Task: estimate the PBE0-1/3 result for Na2InGaSe4 [I-4] (at 1 GPa).
Answer: softest optical mode frequency at q = 0 (negative if unstable) 54.52 cm^-1

Q: What does r2SCAN give for Cr2TiS4 [C2/m]?
A: The root-mean-square displacement of Cr along one axis at 0 K is 0.042 Å, the root-mean-square displacement of Ti along one axis at 0 K is 0.044 Å and the root-mean-square displacement of S along one axis at 0 K is 0.048 Å.

Q: What does r2SCAN+rVV10 and r2SCAN give for SrCaMgAsP [Cmc21] (remark: signs depend on the cell's orientation)?
A: The piezoelectric charge coefficient d15 is 0.7 pC/N, the piezoelectric charge coefficient d24 is 7.6 pC/N, the piezoelectric charge coefficient d31 is -0.5 pC/N, the piezoelectric charge coefficient d32 is 13.2 pC/N and the piezoelectric charge coefficient d33 is -19.0 pC/N.

Task: estimate the r2SCAN+rVV10 result for LaScSb [I4/mmm] (remark: without LO-TO splitting).
Answer: highest optical phonon frequency at Γ 229 cm^-1